Within r²SCAN+rVV10, NpCuI6 [C2/m, no. 12] is found to have a magnetic moment per atom of 0.00 μB/atom. neptunium(IV) bromide (NpBr4) [I41/amd, no. 141] (+1.5% biaxial strain parallel to (100)) was studied in optB86b-vdW+U+SOC, where its magnetic moment per atom equals 0.40 μB/atom. monoclinic MnSO3·3H2O was studied in r²SCAN+U+rVV10, where its magnetic moment per atom equals 0.00 μB/atom. Within DFT-PBEsol, Sn4Ag3Co5Zr4 [P-43m, no. 215] (remark: doubtful) is found to have a magnetic moment per atom of 0.17 μB/atom. Within DFT-PBEsol, Pd2Fe3Mn2 [I4mm, no. 107] (lattice fixed to that of Mn2Fe3Ni2) is found to have a magnetic moment per atom of 0.38 μB/atom. Within r²SCAN+rVV10, OsBr6F2 [P21/c] is found to have a magnetic moment per atom of 0.00 μB/atom. CoAl7MoRu2 [Cm, no. 8] was studied in vdW-DF2, where its magnetic moment per atom equals 0.13 μB/atom. AuCeGe [P63mc, no. 186] was studied in TM, where its magnetic moment per atom equals 0.34 μB/atom. Within r²SCAN+rVV10, NbGaSbO5 [P-1, no. 2] is found to have a magnetic moment per atom of 0.00 μB/atom. Ga11Cd3Ag3Te20 [P1, no. 1] was studied in r²SCAN+rVV10, where its magnetic moment per atom equals 0.00 μB/atom. Ru2CaAs2 [I4/mmm, no. 139] was studied in r²SCAN+rVV10, where its magnetic moment per atom equals 0.00 μB/atom. Within r²SCAN+rVV10, ordered Hg0.4Cd0.6Se0.2S0.8 [Cm, no. 8] is found to have a magnetic moment per atom of 0.00 μB/atom. Within DFT-r2SCAN, ScCr2B6 [Immm] is found to have a magnetic moment per atom of 0.00 μB/atom. iridium(IV) sulfide (IrS2) [Pnma, no. 62] was studied in DFT-r2SCAN, where its magnetic moment per atom equals 0.00 μB/atom. MoBaSe4 [I41/a, no. 88] was studied in DFT-r2SCAN, where its magnetic moment per atom equals 0.00 μB/atom. Al3Ru4Cr [I4/mmm, no. 139] was studied in DFT-r2SCAN, where its magnetic moment per atom equals 0.00 μB/atom. Within DFT-r2SCAN, SrNiO2 [Cmcm] is found to have a magnetic moment per atom of 0.50 μB/atom. Within DFT-r2SCAN, Nb3ScN4 [Pm-3m, no. 221] is found to have a magnetic moment per atom of 0.00 μB/atom. Within rev-vdW-DF2, FeCo4Ge3 [P4/mmm] is found to have a magnetic moment per atom of 0.80 μB/atom. ordered Hf0.75Zr0.25Ta2Sb0.75As0.25 [Pmm2, no. 25] was studied in DFT-r2SCAN, where its magnetic moment per atom equals 0.00 μB/atom. BaCoNiP2 [I-4m2] was studied in DFT-r2SCAN, where its magnetic moment per atom equals 0.00 μB/atom. Within DFT-HSE06, potassium monoferrite (KFeO2) [I-42d, no. 122] is found to have a magnetic moment per atom of 0.00 μB/atom. Tl2VF4 [I4/mmm, no. 139] (+2.4% biaxial strain parallel to (001)) was studied in HISS, where its magnetic moment per atom equals 0.43 μB/atom. FeCrGe [P4/mmm, no. 123] was studied in DFT-r2SCAN, where its magnetic moment per atom equals 0.04 μB/atom. Within r²SCAN+rVV10, InCe3Rb4S8 [R-3m, no. 166] is found to have a magnetic moment per atom of 0.18 μB/atom. Within DFT-r2SCAN, RhAuF6 [R-3, no. 148] is found to have a magnetic moment per atom of 0.25 μB/atom. Mn3TcPo4 [Pban, no. 50] was studied in r²SCAN+rVV10, where its magnetic moment per atom equals 0.00 μB/atom. Within DFT-r2SCAN, PtRh4Fe3 [Pmma, no. 51] is found to have a magnetic moment per atom of 0.00 μB/atom. Within DFT-r2SCAN, MgSr15Ba4 [P4/mmm, no. 123] is found to have a magnetic moment per atom of 0.00 μB/atom. Within r²SCAN+U, Ni2O3 [Ia-3] is found to have a magnetic moment per atom of 0.40 μB/atom. Within r²SCAN+U, ThScMnO5 [I4mm, no. 107] (remark: the magnetic order is undecided) is found to have a magnetic moment per atom of 0.50 μB/atom. Tc12NaBr25 [P-1, no. 2] was studied in r²SCAN+rVV10, where its magnetic moment per atom equals 0.00 μB/atom.